First-principles data

Calculations on K3O7W2 (space group I4/mmm) with r2SCAN yield a total magnetic moment of 0.00 μB per formula unit. Calculations on Au3CaSn2 (space group C2/m) with r2SCAN yield a magnetic moment per formula unit of 0.00 μB. Calculations on Mg3O8V2 (space group Cmce) with r2SCAN yield a total spin moment of 0.00 μB per formula unit. Calculations on B2MnO8Si2 (space group P-31c) with r²SCAN+U (remark: the magnetic order is undecided) yield a magnetic moment of 5.00 μB per formula unit. Calculations on Ba2F10Mn3 (space group C2/m) with r2SCAN yield a total spin moment per formula unit of 0.00 μB. Calculations on Co3Ga2GeSn (space group C2/c) with PBEsol (remark: doubtful: it relaxed to a cell whose proportions differ from the given one's by over 8%; another spin order may be lower) yield a total spin moment of 0.71 μB per formula unit. With TPSS, we obtain for FeRhAl2 (space group P4/mmm) a magnetic moment of 0.31 μB per formula unit. With r2SCAN, we obtain for Ag2Al7 (space group P-31m) a net magnetisation of 0.00 μB per formula unit. Calculations on B4CY2 (space group Pbam) with r2SCAN yield a total spin moment per formula unit of 0.00 μB. Calculations on FeB2O4 (space group I-42d) with r²SCAN+U (remark: the magnetic order is undecided) yield a magnetic moment per formula unit of 1.3 μB. Calculations on La12Mo11N36Os (space group P1) with HSEsol yield a total magnetic moment of 0.00 μB per formula unit. Calculations on Bi2CrK3Se6 (space group C2/m) with r²SCAN+rVV10 yield a net moment per formula unit of 0.00 μB. Calculations on N6ScY5 (space group C2/m) with r2SCAN yield a net magnetic moment of 0.00 μB per formula unit. With LDA+U, we obtain for CuF6Sn (space group P-31c) (remark: another spin order may be lower) a magnetic moment of 1.00 μB/formula unit. With r²SCAN+rVV10, we obtain for Na2P5Th4 (space group P-3m1) a magnetic moment of 0.00 μB per formula unit. With PBE, we obtain for La3Fe4Al7 (space group Immm) a net magnetisation of 0.00 μB per formula unit.